LiBF4 in Cmcm | DFT (r2SCAN) | volume of the conventional unit cell (Z = 4): 246.4 Å³
Ba3Sr4Gd3Y3PtTe12 in R3 | DFT (r2SCAN) | conventional cell volume (hexagonal axes, 78 atoms): 2785 Å³